When Ni5V2O8(OH)4 (space group C2/m) is calculated with r2SCAN+U, the ΔE_hull is 0.0 meV per atom and the mass density is 4.52 g/cm³. We ran r²SCAN on ScNbO4 (space group C2/m) and found that its frequency of the most intense Raman mode is 83 cm^-1, its area fraction of the most intense Raman line in per cent is 21, its absolute Raman efficiency of the dominant peak is 430 ×10⁻⁹ per cm per sr, its Raman efficiency (total) is 2100 ×10⁻⁹ per cm per sr and its mean optical dielectric constant is 4.29. When Bi2Sn2Te5 (space group P-3m1) is calculated with r2SCAN+rVV10, the Λ at κ_cum/κL = 0.5 (r2SCAN phonon BTE, 300 K) is 10.8 nm and the 4ph scattering rate Γ_4ph normalised by the total rate for heat-carrying modes at 300 K (BTE with r2SCAN force constants) is 11.6 %. When Sc2OsAu (space group P4/mmm) is calculated with HSEsol, the C13 is 118.4 GPa, the C33 is 155.5 GPa, the C44 is 74.75 GPa, the ν_VRH is 0.318, the longitudinal sound speed in the polycrystalline material is 4.436 km/s and the shear sound speed (polycrystalline) is 2.294 km/s. When tulameenite (FePt2Cu) is calculated with r²SCAN, the magnitude of the spin contribution to the iron magnetic moment in the presence of SOC is 3.33 μ_B, the magnitude of the spin contribution to the platinum magnetic moment in the presence of SOC is 0.28 μ_B and the spin contribution to the total magnetic moment with SOC is 3.79 μB per formula unit. We ran r²SCAN on CuNb3O8 (space group P21/c) and found that its shear modulus μ is 55.0 GPa, its Young's modulus of elasticity is 146 GPa, its Poisson ratio (ν) is 0.33, its mass density is 5.63 g/cm³, its bulk modulus under hydrostatic loading is 138 GPa and its universal anisotropic index is 0.14. We ran r²SCAN on Ba2Ca2Zn (space group I4/mmm) and found that its lightness in the CIE L*a*b* color space is 81, its color coordinate a* is 5, its color parameter b* is 10 and its CIELAB chroma C* is 11. When VNiRuRh (space group Pmmm) is calculated with r²SCAN, the electronic density of states at the Fermi level N(EF) is 0.65 per eV per atom. We ran r2SCAN+rVV10 on CmTeCl (space group P4/nmm) (at 600 K) and found that its a-axis lattice thermal conductivity is 1.9 W/mK, its lattice thermal conductivity along the b axis is 1.9 W/mK and its κL,c is 1.2 W/mK. When the (P_Si + H_i) complex in HfSiO4 (space group I41/amd) is calculated with HSE06 (remark: some electrons of P_Si–H_i(-4) may be the host's own), the trap level Et − Ev (-4/-2) is 6.62 eV and the trap depth Ec − Et (-4/-2) is 0.62 eV. We ran r²SCAN on Sc3Ir3Ge2B (space group P-62m) and found that its main component Vzz of the EFG tensor at Sc is -0.81 ×10²¹ V/m², its (Vxx − Vyy)/Vzz at the Sc site is 0.04, its absolute value of the nuclear quadrupole coupling constant of scandium is 4.28 MHz, its max. NQR freq. (Sc) is 0.918 MHz, its main component Vzz of the EFG tensor at Ge is -2.47 ×10²¹ V/m² and its (Vxx − Vyy)/Vzz at the Ge site is 0.00. When CrS6F2 (space group C2/m) is calculated with r2SCAN+rVV10, the magnetic moment per atom is 0.00 μB per atom. When Mg5Pd4Pt (space group P4/mmm) (+2.25% shear, axes [100] and [001]) is calculated with PBEsol, the energy relative to the unstrained structure is 1.881 meV per atom and the shearing stress (τ) is 1.740 GPa. We ran r2SCAN + SOC on VFe9Al2 (space group P4/mmm) and found that its magnetocrystalline anisotropy constant is -0.59 MJ/m³, its magneto-crystalline anisotropy energy E_MCA is -0.053 meV per magnetic atom and its spin magnetization is 1.55 T. When Sr5Zn2Bi (space group I4/mcm) is calculated with r²SCAN, the absolute value of the nuclear quadrupole coupling constant of bismuth is 143 MHz and the max. NQR freq. (Bi) is 23.9 MHz. When the (1 0 -1) surface plane of AgCu2O4 (space group P21/c) is calculated with r²SCAN, the work function φ is 6.11 eV.